YSc₂Al₂N₅ (Immm); DFT (PBEsol); unit cell volume (20 atoms) 218.1 Å³
TiGeO₄ (Pmn2₁); DFT (PBEsol); unit cell volume 118.8 Å³; number of atoms in the cell 12
Mg3Zn3GeS8 (C2/m); SevenNet-0 (machine-learned potential); unit cell volume 548.8 Å³; number of atoms in the cell 30
NbMn4Al (F-43m); MS-B86bl (remark: doubtful); unit cell volume 299.6 Å³; number of formula units Z 4; volume per atom 12.48 Å³